monoclinic PtAgAu2 (No. 8) was studied in r2SCAN, where its volume of the conventional unit cell equals 134.2 Å³ and its number of atoms in the cell equals 8. Within HSE06, Nb3CoAl3Si2 (P-62m) is found to have a unit cell volume (9 atoms) of 130.1 Å³.